Calculated properties

When R-3 ScCl3(0001) on P63mc ZnO(0001)B, fit 2 is calculated with r²SCAN+rVV10, the work of separation is 0.414 J m-2, the minimum distance across the interface d_min is 2.35 Å and the interface dipole is 0.0731 eV.

When Y6Mg23 (space group Fm-3m, cubic) is calculated with r2SCAN, the formation energy is -0.07 eV per atom.

We ran r²SCAN+U on monoclinic Ce2Si2O7 and found that its VB1–VB2 splitting in the spin channel of the VBM is 0.00 eV and its energy separation between the spin-up and spin-down valence-band maxima is 2.92 eV.

When Bi4V2O11 (space group P1, triclinic) is calculated with r2SCAN, the formation energy is -1.81 eV per atom.

We ran PBEsol+DMFT on Ti4SiCN2 (space group Pmm2, orthorhombic) and found that its max. long-lived d moment (PM state) is 0.099 Bohr magnetons, its largest instantaneous d-shell moment m_inst is 1.524 Bohr magnetons and its quasi-particle mass in units of the bare band mass is 1.174.

We ran r²SCAN+rVV10 on Ba2AuBi2 (space group C2/m, monoclinic) and found that its DOS at the Fermi level is 0.074 per eV per atom.

When ZnTe is calculated with AFQMC, the bulk modulus K is 49 GPa. Experimentally, it has a bulk modulus of 50.9 GPa.

When Ti4MoN4 (space group I4/m, tetragonal) is calculated with r2SCAN, the bulk modulus K is 274 GPa.

We ran r2SCAN on ScMgB4 (space group P6/mmm) and found that its Mg quadrupolar coupling constant CQ (absolute value) is 0.903 MHz, its maximum magnesium nuclear quadrupole resonance (NQR) frequency is 0.271 MHz, its boron electric field gradient (Vzz) is 1.02 ×10²¹ V/m², its quadrupole asymmetry parameter for boron is 0.00, its B quadrupolar coupling constant CQ (absolute value) is 1.01 MHz and its maximum boron nuclear quadrupole resonance (NQR) frequency is 0.503 MHz.

We ran r2SCAN on Mg2Ag2Au3 (space group C2/m, monoclinic) and found that its Drude plasma frequency is 7.00 eV, its rms electron group velocity at EF is 11.5 ×10⁵ m/s, its product of electrical resistivity ρ and carrier mean free path λ is 11.9 ×10⁻¹⁶ Ω m², its minimum plasma energy ħω_p is 6.63 eV, its maximum Drude plasma frequency is 7.52 eV and its resistivity × MFP along the best axis is 10.5 ×10⁻¹⁶ Ω m².

When holes in SrZnSbF (space group P4/nmm) is calculated with HSE06+SOC, the thermopower S with 1e+18 carriers/cm³ at 300 K is 450 μV/K, the thermopower S with 1e+19 carriers/cm³ at 300 K is 254 μV/K, the thermopower S with 1e+20 carriers/cm³ at 300 K is 92 μV/K and the thermopower S with 1e+21 carriers/cm³ at 300 K is 40 μV/K.

When BaMgPd2In4 (space group Amm2, orthorhombic) is calculated with r2SCAN, the L* is 82, the CIE a* is 0.00, the CIELAB yellow-blue coordinate b* is 3 and the colour coordinate C* (CIELAB) is 3.

When Gd2YMg3Pd2Au (space group Amm2, orthorhombic) is calculated with r2SCAN, the mean Gd Bader volume is 20.1 Å3, the mean Y Bader volume is 17.5 Å3, the mean Mg Bader volume is 8.1 Å3, the mean Pd Bader volume is 37.1 Å3 and the mean Au Bader volume is 43.5 Å3.

We ran r²SCAN with HSE06 band edges on the C_O defect in RbNbO3 (space group P4mm, tetragonal) (direct coordinates 0.5 0 0.6, Wyckoff symbol 2c) and found that its charge-state transition level (+4/+3) referenced to the VBM is 1.92 eV, its charge-state transition level (+4/+3) under the CBM is 1.14 eV, its charge-state transition level (−1/−2) referenced to the VBM is 2.53 eV and its charge-state transition level (−1/−2) under the CBM is 0.53 eV.

When Zn2(TeO3)F2 (space group Pnma, orthorhombic) (calculated at 300 K) is calculated with r2SCAN, the a-axis κph within one 100 nm crystallite is 1.7 W/mK, the lattice thermal conductivity along the b axis within a single 100 nm grain is 2.8 W/mK and the lattice contribution to the thermal conductivity along c within one grain of size 100 nm is 1.8 W/mK.

When CdSb2 (space group Pna21) is calculated with r2SCAN (remark: signs depend on the cell's orientation), the d33 coefficient for second-harmonic generation is -70.1 pm/V, the d32 coefficient for second-harmonic generation is -68.7 pm/V and the d31 coefficient for second-harmonic generation is 59.8 pm/V.

When Sr3CoTaO7 (space group Aea2, orthorhombic) is calculated with r²SCAN+U, the me* is 0.58 m_0.

We ran PBEsol+SOC on Nb2SnC MAX phase and found that its plasma frequency along the a axis is 6.0 eV and its ωp (E ∥ c) is 4.1 eV.

We ran Stillinger-Weber (force field) on Cd2Hg3S5 (space group R3m, rhombohedral) (uniaxial strain ∥ [1-100]: +2.4%, transverse dimensions constant) and found that its total energy per atom referenced to zero strain is 4.804 meV per atom and its uniaxial tensile stress (negative in compression) is 2.533 GPa.

When the SrCa2V2O8(01-15) surface (space group R-3, rhombohedral) (terminated by O over O and O) is calculated with r2SCAN, the outward displacement of the outermost O atoms relative to the slab centre is -0.34 Å.

We ran r2SCAN on Co3CdN (space group Pm-3m, cubic) and found that its net magnetic moment μ is 0.75 μB per atom.

We ran r2SCAN on Mg6Rh5Pt (space group Immm, orthorhombic) and found that its width of the energy range where the principal components of Re ε differ in sign is 0.00 eV and its mean ε2 over 800–2500 nm (interband only, no Drude term) is 17.

When the SbSiTe3(0001) surface (space group R-3, rhombohedral) is calculated with r²SCAN+D4, the surface energy is 0.12 J m-2.

We ran r2SCAN on U2OsC2 (space group I4/mmm, tetragonal) and found that its bulk modulus K is 191 GPa.